compound & symmetry & theory & result \\
\hline
Pu3Mn2N6 & I4/mmm, #139 & r2SCAN meta-GGA & 3d orbital population per Mn atom (occupied states) 5.1; occupied Mn 3d band centre relative to EF -3.72 eV; 6d orbital population per Pu atom (occupied states) 1.5; occupied Pu 6d band centre relative to EF -3.83 eV; 5f orbital population per Pu atom (occupied states) 5.1; occupied Pu 5f band centre relative to EF -1.31 eV \\
I41/amd BaCu2O2(001) on F-43m GaAs(100) & - & r²SCAN+rVV10 with HSE06 band edges & valence band offset of BaCu2O2 with respect to GaAs -0.902 eV; conduction band offset of BaCu2O2 with respect to GaAs 0.376 eV \\
Cs4Ru2OCl10 & Pbca & r²SCAN+rVV10 & ΔE_hull 28 meV/atom; E_coh 3.55 eV/atom; mass per unit volume 3.71 g/cm^3 \\
B20 AlPt & P213, #198 & HSE06 + spin-orbit coupling & Seebeck coefficient S (undoped, DOS scattering, 300 K) -32 μV K⁻¹; Seebeck coefficient S (undoped, DOS scattering, 600 K) -38 μV K⁻¹; Seebeck coefficient S (undoped, DOS scattering, 900 K) -43 μV K⁻¹ \\